First-principles data

According to MACE-MPA-0 (machine-learned potential), B19′ TiPd (remark: doubtful) has a volume of the conventional unit cell of 62.34 Å³ and a number of atoms in the cell of 4.